Q: What does r2SCAN+rVV10 give for rhombohedral SnONH [R3m, No. 160]?
A: The magnetic moment per formula unit is 0.00 μB.

Q: What does r2SCAN+rVV10 give for tetragonal LaNiSb2 [P4/nmm, No. 129]?
A: The magnetic moment per formula unit is 0.00 μB.

Q: What does r²SCAN give for orthorhombic chromous phosphide [Pnma, No. 62]?
A: The magnetic moment per formula unit is 0.00 μB.

Task: estimate the HISS result for CuAgTe4O10 [P-1].
Answer: magnetic moment per formula unit 0.00 μB

Task: estimate the r²SCAN result for monoclinic Ba2Mg4CoPt [Pm, No. 6] (remark: another spin order may be lower).
Answer: magnetic moment per formula unit 1.45 μB

Task: estimate the r²SCAN result for trigonal LaAcI2 [P-3m1, No. 164].
Answer: magnetic moment per formula unit 0.00 μB

Q: What does r²SCAN give for Cs2PtO2 [Immm]?
A: The magnetic moment per formula unit is 0.00 μB.

Task: estimate the r²SCAN result for tetragonal LiAu2Ga [P4/mmm, No. 123].
Answer: magnetic moment per formula unit 0.00 μB